Pb3TeI4 [P-3m1]
functional: r2SCAN+rVV10
volume of the conventional unit cell: 323.0 Å³
number of atoms in the cell: 8